Ga4NP2Sb (space group Pm) by optPBE-vdW (remark: doubtful: it includes the strain energy of another functional's geometry) -> E_form -0.11 eV/atom
TlScSe4 (space group P4/nbm) by r²SCAN+rVV10 -> calculated smallest direct gap 1.50 eV, calculated electronic band gap Eg with SOC included 0.34 eV
V₄(P₄O₁₃)(PO₄)(P₂O₇) (space group P1̄) by r²SCAN+U shifted to the HSE06 gap -> 589 nm refractive index along an indicatrix axis inclined at 61° to a 1.10, 589 nm refractive index along an indicatrix axis inclined at 31° to a 1.52, index of refraction at 589 nm for light polarized 17° from the c-axis 1.61
Na₂MgCdF₆ (space group P2₁/c) by DFT-r2SCAN -> mean Bader atomic volume of sodium 8.3 Å^3, mean Bader atomic volume of magnesium 4.4 Å^3, mean Bader atomic volume of cadmium 14.1 Å^3, mean Bader atomic volume of fluorine 14.9 Å^3
PdPt₈Cu₂ (space group C2/m) by DFT-r2SCAN -> nearest-neighbour Pt–Cu distance 2.65 Å, shortest Pt–Pt distance 2.68 Å, nearest-neighbour Pd–Pt distance 2.76 Å
Li₃Zn₂SbO₆ (space group C2/m), V_O, Wyckoff position 4i (0.26, 0, 0.73) by r²SCAN with HSE06 band edges (remark: further charges may be stable) -> free-to-bound emission linewidth at room temperature (electron capture in charge state +2) 0.75 eV
Cs₄ZnBi₂ (space group C222₁) by r²SCAN+rVV10 shifted to the HSE06 gap -> calculated offset of the absorption onset above the band gap 0.52 eV, direct absorption onset at α = 10 μm⁻¹ 2.05 eV, direct optical absorption coefficient α at λ = 589 nm 13 per μm, ideal PCE at 0.5 μm absorber thickness (direct transitions only) 17.9 %
V₆C₃N (space group R3) by DFT-r2SCAN -> n(V 3d) per atom summed over filled states 3.8, V 3d-band center vs. EF (occupied states) -2.66 eV, n(C 2p) per atom summed over filled states 3.3, C 2p-band center vs. EF (occupied states) -4.51 eV, n(N 2p) per atom summed over filled states 4.1, N 2p-band center vs. EF (occupied states) -6.13 eV
RbFeO₂ (space group P2₁/c) by r²SCAN+U -> compression modulus 59 GPa
Cr₂N (space group P3̄1m) by r²SCAN-L -> unit cell dimension a 4.818 Å, cell parameter along the c axis 4.516 Å; vs experiment: a = 4.806, c = 4.478 Å (hexagonal)
Ag₂ICl (space group I4̄2d) by r²SCAN+rVV10 -> electron density-of-states effective mass 0.24 m₀, Nc at room temperature 3e+18 cm^-3, gap to the next-higher conduction band 2.67 eV, hole effective mass mh* 1.5 m₀, valence-band density-of-states effective mass 2.6 m₀, effective density of states in the valence band at room temperature 1e+20 cm^-3
face-centered cubic Pt(100)/cubic ZnS(100), coincidence cell 2 by r²SCAN+rVV10 -> shortest film–substrate distance 2.28 Å, interface dipole barrier -0.545 eV
LaAgMg5 (space group P4/mmm) by DFT-PBEsol -> DOS near EF (about ±0.4 eV) 0.743 states/eV per atom, Voigt–Reuss–Hill shear modulus 16.55 GPa, polycrystalline Young's modulus (Hill) 43.73 GPa, C11 54.27 GPa, C12 35.39 GPa, C13 31.74 GPa
Ba₂CaPbF₈ (space group I4/mmm) by DFT-r2SCAN -> in-plane electron effective mass m*ab 1.1 m₀, me*[001] 0.83 m₀
Zr5Zn2Sb (space group I4/mcm) by DFT-r2SCAN -> total spin magnetization with SOC 4.44 μB per formula unit
SrMgGe (space group Pnma) by DFT-r2SCAN -> calculated smallest direct gap 0.32 eV